Calculated properties

Within r²SCAN+rVV10 with HSE06 band edges, the NbO(100) (Pm-3m)/Zn2SnO4(001) (Imma) [spinel (100)] interface (remark: this method failed a lab check: a barrier's change between two metals on one substrate) is found to have an electron barrier of -0.575 eV and a hole barrier of 3.39 eV.